Calculated properties

AgIn3P2Se2 (P-4m2) was studied in r2SCAN+rVV10, at 300 K with vibrations, where its mean atomic volume at T = 300 K (r²SCAN, lattice vibrations included) equals 26.61 Å^3/atom.